compound & symmetry & case & theory & result \\
\hline
AlInAg2Te4(001) surface & #82 & half a plane of AgIn termination above 2 Te & r²SCAN+rVV10 & γ_avg 0.60 J/m²; depth of empty surface states below the conduction band minimum 0.46 eV; mean surface stress (fxx + fyy)/2 (tension positive) 0.6 N/m \\
Pd7Se2(100) surface & #14 & half a plane of Pd termination above Pd and, on the other side, half a plane of Pd termination above Pd and Se & DFT-r2SCAN & γ_avg 1.05 J/m²; mean surface stress (fxx + fyy)/2 (tension positive) 1.1 N/m \\
Pr4Bi3 & I-43d & (211) surface, ending in half a plane of Pr over Pr and Bi & r²SCAN+rVV10 & γ_avg 1.00 J/m²; mean surface stress (fxx + fyy)/2 (tension positive) 0.4 N/m \\
Pt3NaB(10-10) surface & #191 & Na2Pt2 termination above B and, on the other side, B termination above 4 Pt & DFT-r2SCAN & γ_avg 1.55 J/m²; mean surface stress (fxx + fyy)/2 (tension positive) 0.9 N/m \\
Au5Ba(10-10) surface & #191 & BaAu termination above Au and, on the other side, Au termination above 2 Au & DFT-r2SCAN & γ_avg 0.76 J/m²; mean surface stress (fxx + fyy)/2 (tension positive) 1.4 N/m \\
Ta3SiC2(10-11) surface & #194 & Si (out of SiC) termination above Ta (out of 3 Ta), Ta, C (out of SiC), Ta, C, SiC and 3 Ta and, on the other side, Ta termination above C, Si (out of SiC), 2 Ta (out of 3 Ta), Ta, C (out of SiC) and C & DFT-r2SCAN & γ_avg 2.02 J/m²; mean surface stress (fxx + fyy)/2 (tension positive) 4.3 N/m \\
CdSbS2Br(001) surface & #12 & S termination above Sb and, on the other side, Br termination above Cd & DFT-r2SCAN & γ_avg 0.16 J/m²; mean surface stress (fxx + fyy)/2 (tension positive) 0.3 N/m \\
PtUGe(101) surface & #44 & half a plane of Pt termination above U and, on the other side, half a plane of Pt termination above 2 Ge & DFT-r2SCAN & γ_avg 1.62 J/m²; mean surface stress (fxx + fyy)/2 (tension positive) 0.8 N/m \\
Al12AuY4(100) surface & #229 & AuAl8 termination above Al and, on the other side, Al termination above Y4Al2 & DFT-r2SCAN & γ_avg 1.28 J/m²; mean surface stress (fxx + fyy)/2 (tension positive) 2.2 N/m \\
ordered Zr2Ge0.5Si0.5(100) surface & #124 & Ge termination above Zr and, on the other side, Zr termination above Zr and Si & DFT-r2SCAN & γ_avg 2.41 J/m²; mean surface stress (fxx + fyy)/2 (tension positive) 2.1 N/m \\
half-Heusler RhMnSb(100) surface & - & Rh termination above MnSb and, on the other side, MnSb termination above Rh & DFT-r2SCAN & γ_avg 1.41 J/m²; mean surface stress (fxx + fyy)/2 (tension positive) 1.3 N/m \\
VSnSr2O6(001) surface & #14 & Sr2O2 termination above 2 O and, on the other side, 2 O termination above SnV & r²SCAN+U & γ_avg 1.19 J/m²; E − E_VBM of occupied surface states 0.18 eV; depth of empty surface states below the conduction band minimum 0.26 eV; mean surface stress (fxx + fyy)/2 (tension positive) 1.4 N/m \\
Ni9Mg2Ce(10-11) surface & #166 & Ce termination above Ni and, on the other side, Ni termination above Mg & DFT-r2SCAN & γ_avg 1.92 J/m²; mean surface stress (fxx + fyy)/2 (tension positive) 1.4 N/m \\
Gd2(C3H2O6)3·6H2O(0001) surface & #155 & 3 H termination above 3 H and 3 O and, on the other side, Gd termination above 3 O & r²SCAN+rVV10 & γ_avg 0.39 J/m²; depth of empty surface states below the conduction band minimum 0.40 eV; mean surface stress (fxx + fyy)/2 (tension positive) 0.5 N/m \\
InCu4Ca(111) surface & #216 & 3 Cu termination above In and, on the other side, Ca termination above Cu & DFT-r2SCAN & γ_avg 1.13 J/m²; mean surface stress (fxx + fyy)/2 (tension positive) 1.0 N/m \\
ordered Ba0.25Sr0.75O(010) surface & #65 & BaSrO2 termination above Sr2O2 and, on the other side, Sr2O2 termination above BaSrO2 & DFT-r2SCAN & γ_avg 0.53 J/m²; mean surface stress (fxx + fyy)/2 (tension positive) 1.7 N/m \\